Pd4AlHfCd2 (P4/mmm, No. 123), (1+1) SL
functional: PBEsol+DMFT
γel: 8.640 mJ/(mol K²)

Ga2TiHf2(100) surface (P4/mbm, No. 127), d_slab = 10.4 Å
functional: PBEsol+DMFT
γel: 24.755 mJ/(mol K²)

PtNbHfS6 (P3m1, No. 156)
functional: PBEsol+DMFT
γel: 7.434 mJ/(mol K²)

Nb2Mo4Co3Ru3 (Pmm2), 1 + 1 superlattice
functional: PBEsol+DMFT
γel: 40.10 mJ/(mol K²)

Ni4HfS4 (I-42m, No. 121), (110) plane strained biaxially by +1%, remaining dimensions unchanged
functional: PBEsol+DMFT
γel: 94.68 mJ/(mol K²)

Ti6N (P-31m, No. 162)
functional: PBEsol+DMFT
γel: 19.306 mJ/(mol K²)

Al4Ni2CoFeIr4Zr4 (I-42m, No. 121)
functional: PBEsol+DMFT
γel: 43.79 mJ/(mol K²)

Al4Ir6VTa (I4/mmm, No. 139), uniaxial strain ε = -1.2% along [001]
functional: PBEsol+DMFT
γel: 13.98 mJ/(mol K²)

Ti2Ta2CN (P3m1, No. 156)
functional: PBEsol+DMFT
γel: 15.528 mJ/(mol K²)

CuGdO3 (R-3c, No. 167)
functional: PBEsol+DMFT
γel: 4.005 mJ/(mol K²)

GaIrRuV (F-43m, No. 216), at p = 3 GPa
functional: PBEsol+DMFT
γel: 19.444 mJ/(mol K²)

Ti4InN2S (P-6m2), +2.4% biaxial strain in the (11-20) plane, other dimensions held
functional: PBEsol+DMFT
γel: 12.888 mJ/(mol K²)